GGA-PBEsol predicts that trigonal SrMg2Bi2 (P-3m1) has a cell volume of 156.8 Å³ and a number of formula units Z of 1.